First-principles data

Q: What does LDA give for the manganese cobalt iridium silicide Mn4Co3IrSi4 (#6)?
A: The cell volume V (12 atoms) is 137.3 Å³.

Task: estimate the r2SCAN result for Fe2CoIr6 intermetallic (#162).
Answer: unit cell volume (Z = 1) 121.5 Å³ and volume per atom 13.50 Å³

Q: What does SevenNet-l3i5 (machine-learned potential) give for the lead nickel tin sulfide PbNi3SnS2 (#166)?
A: The volume of the conventional unit cell (hexagonal axes, Z = 3) is 368.2 Å³.

Task: estimate the r2SCAN result for Rb2PbF6 (P-3m1).
Answer: unit cell volume (9 atoms) 157.1 Å³

Task: estimate the PBEsol result for CuPt-ordered InAlP2 (R3m).
Answer: unit cell volume (hexagonal axes) 273.7 Å³, number of atoms in the cell 12 and volume per atom 22.81 Å³

Q: What does PBE give for rock-salt SrTe (Fm-3m)?
A: The conventional cell volume (Z = 4) is 302.5 Å³.

Task: estimate the EAM (force field) result for Au (#139).
Answer: cell volume (2 atoms) 34.45 Å³

Q: What does PBEsol give for Ti2Nb (I4/mmm)?
A: The cell volume V is 100.7 Å³ and the number of atoms in the cell is 6.

Task: estimate the PET-OMat-S (machine-learned potential) result for the yttrium aluminum nitride YAl4N5 (#12).
Answer: volume of the conventional unit cell (20 atoms) 198.7 Å³ and volume per atom 9.936 Å³

Q: What does PET-OMAD-S (machine-learned potential) give for elpasolite Cs2NaYBr6 (Fm-3m)?
A: The volume of the unit cell is 1414 Å³ and the number of atoms in the cell is 40.

Task: estimate the r2SCAN result for the tungsten molybdenum oxide W11MoO36 (#47).
Answer: volume of the unit cell 716.6 Å³, number of formula units Z 1 and volume per atom 14.93 Å³

Task: estimate the LDA result for the bismuth lead tantalum oxide BiPb2TaO6 (#225).
Answer: volume of the conventional unit cell 604.5 Å³, number of formula units Z 4 and volume per atom 15.11 Å³

Q: What does PBEsol give for the calcium manganese carbide Ca3MnC4 (#12)?
A: The conventional cell volume is 242.1 Å³ and the number of atoms in the cell is 16.

Task: estimate the PBEsol result for the scandium aluminum nitride ScAlN2 (#156).
Answer: cell volume V 147.2 Å³ and number of formula units Z 3

Task: estimate the r2SCAN result for Mg3Rh4Ga intermetallic (#123).
Answer: cell volume 115.1 Å³, number of formula units Z 1 and volume per atom 14.39 Å³

Task: estimate the r²SCANh result for the cesium sodium molybdenum oxide CsNaMoO4 (#33).
Answer: conventional cell volume 594.7 Å³, number of formula units Z 4 and volume per atom 21.24 Å³